LaO₃Si (space group #14) by DFT (r2SCAN) -> total magnetic moment per formula unit 0.00 μB
intermetallic MnCo₂Pt₈ (space group #12) by DFT-PBEsol -> total magnetic moment per formula unit 9.30 μB